Computed values

r2SCAN predicts that double perovskite Sr₂LuNbO₆ has a vibrational entropy (50 K) of 18 J/(mol K), a vibrational entropy (100 K) of 67 J/(mol K), a vibrational entropy (200 K) of 162 J/(mol K), a vibrational entropy (298 K) of 238 J/(mol K), a vibrational entropy (600 K) of 393 J/(mol K) and a vibrational entropy (1000 K) of 516 J/(mol K). r2SCAN predicts that Nb₂Ru₃Sn₂ (space group R3m) has a vibrational entropy (50 K) of 14.0 J/(mol K), a vibrational entropy (100 K) of 63.0 J/(mol K), a vibrational entropy (200 K) of 154.7 J/(mol K), a vibrational entropy (298 K) of 217.7 J/(mol K), a vibrational entropy (600 K) of 335.3 J/(mol K) and a vibrational entropy (1000 K) of 424.2 J/(mol K).